| Crystal | Symmetry | Theory | Result |
|---|---|---|---|
| Cu5Ge | Cmmm | DFT (r2SCAN) | energy above the convex hull 18 meV per atom; cohesive energy 3.87 eV atom⁻¹; Fermi-level density of states 0.29 per eV per atom; unrenormalized Sommerfeld coefficient γ_0 4.08 mJ/(mol K²); density 8.98 g/cm3 |
| Zr2Pd3 | I4/mmm | DFT (r2SCAN) | energy above the convex hull 25 meV per atom; cohesive energy 5.47 eV atom⁻¹; Fermi-level density of states 0.59 per eV per atom; unrenormalized Sommerfeld coefficient γ_0 6.95 mJ/(mol K²); density 9.36 g/cm3 |
| Ba2Pd4AlSn | P-3m1 | DFT (r2SCAN) | energy above the convex hull 68 meV per atom; cohesive energy 4.13 eV atom⁻¹; Fermi-level density of states 0.54 per eV per atom; unrenormalized Sommerfeld coefficient γ_0 10.24 mJ/(mol K²); density 7.01 g/cm3; heat of formation with spin-orbit effects included -0.716 eV atom⁻¹ |
| CaMg3In2 | C2/m | DFT (r2SCAN) | energy above the convex hull 31 meV per atom; cohesive energy 2.27 eV atom⁻¹; Fermi-level density of states 0.36 per eV per atom; unrenormalized Sommerfeld coefficient γ_0 5.16 mJ/(mol K²); density 3.77 g/cm3 |